Within r²SCAN, Mg2SiGeP3Bi in P1 (remark: doubtful) is found to have a total (electronic + ionic) dielectric constant of 12.9.

Within SCAN, CdK2Si in Cmcm (remark: doubtful: it includes the strain energy of another functional's geometry) is found to have a heat of formation of -0.08 eV/atom.

Cr2TiS4 in C2/m was studied in r²SCAN, where its saturation magnetization equals 0.75 T and its spin polarisation at the Fermi level equals 16 %.

Within HSE, GaRuGe in F-43m (remark: without LO-TO splitting) is found to have a highest optical phonon frequency at Γ of 185 cm^-1.

PdFeAs3Se in P21 was studied in GGA-PBEsol, where its volume per atom equals 16.6 A^3/atom.

AlGaMnSe4 in I-4 was studied in r²SCAN+rVV10 shifted to the HSE06 gap, where its refractive index at 589 nm (E ⊥ c) equals 2.59 and its RI at 589 nm (along c) equals 2.58.

At3Cl2 in P1 was studied in r²SCAN+rVV10, where its average net Bader charge per At atom equals 0.32 e and its average net Bader charge per Cl atom equals -0.48 e.

RuMn3Nb2 in C2/m was studied in r²SCAN, where its Nb 4d orbital occupancy per atom equals 4.3, its mean energy of the filled niobium 4d states measured from the Fermi level equals -2.05 eV, its Mn 3d orbital occupancy per atom equals 5.6, its mean energy of the filled manganese 3d states measured from the Fermi level equals -2.80 eV, its Ru 4d orbital occupancy per atom equals 7.4 and its mean energy of the filled ruthenium 4d states measured from the Fermi level equals -2.92 eV.

Within r²SCAN, marcasite-type osmium diantimonide (T = 600 K) is found to have a cubic-to-harmonic force ratio in percent at classical thermal displacements of 18, a 100 × τ_4ph⁻¹/τ_total⁻¹ for heat-carrying modes of 10 and a 100 × κC/(κP + κC) of 1.

Within r²SCAN, CdTlAsCl6 in P312 is found to have a r2SCAN band gap without spin-orbit coupling of 3.10 eV.

Within r²SCAN+U, NiF3 in R-3 is found to have a hull distance of 0.0 meV/atom and a crystallographic density Dx of 4.48 g cm⁻³.

Within r²SCAN, RbGd(SeO4)2 in C2/m is found to have a hole effective mass along the b axis of 5.5 m_e, an effective hole mass 7° away from the [10−1] direction of 5.8 m_e and an effective hole mass 4° away from the [101] direction of 22 m_e.

N on O's site in 2H-CuScO2 in P63/mmc (in the growth that favours it most) was studied in r²SCAN with HSE06 band edges (remark: further charges may be stable), where its formation energy E_f of the defect with charge 0 for a Fermi level at the top of the valence band equals 4.22 eV and its formation energy E_f of the defect with charge -1 for a Fermi level at the top of the valence band equals 5.02 eV.

Within r²SCAN, TiHfN in Pmn21 is found to have a modulus of the titanium nuclear quadrupole coupling e²Qq/h of 27.0 MHz, a max. NQR freq. (Ti) of 5.39 MHz, a Vzz(N) of 0.35 ×10²¹ V/m², a (Vxx − Vyy)/Vzz at the N site of 0.01, a modulus of the nitrogen nuclear quadrupole coupling e²Qq/h of 0.172 MHz and a max. NQR freq. (N) of 0.129 MHz.

Within HSE, GaSiTe3 in C2/m is found to have a theoretical energy band gap of 0.76 eV.

Within r²SCAN, SrMnOSe in P21/m (at 300 K) is found to have a phonon frequency at which cumulative κ_lat reaches 50% of the total of 45 cm^-1 and a phonon frequency at which cumulative κ_lat reaches 90% of the total of 115 cm^-1.